Simulation summary

crystal & space group & functional & remark & undoped carriers of each sign (300 K) [per cm³] & undoped carriers of each sign (600 K) [per cm³] & undoped carriers of each sign (900 K) [per cm³] \\
\hline
TiHfSe4 & P2/m & r²SCAN+SOC & The undoped crystal's own electrons and holes change the coefficient by 10 μV/K or more up to 10¹⁹ per cm³ at 300 K, up to 10²⁰ at 600 K and up to 10²⁰ at 900 K, and the second set's often at heavier doping and lower temperature too. Those values hang on the overlap, and on giving electrons and holes the same relaxation time. r2SCAN can close a real gap. HSE06 gives these bands a gap of 0.27 eV & 3e+19 & 8.2e+19 & 1.7e+20 \\